1. La$_{2}$MgAlO$_{6}$ [R$\bar{3}$, rhombohedral]: r2SCAN permittivity at 633 nm (ε1) 1.8, permittivity at 633 nm (ε2) 0.64
2. MgMnGa$_{2}$ [P4/mmm, tetragonal]: r2SCAN permittivity at 633 nm (ε1) -7.7, permittivity at 633 nm (ε2) 29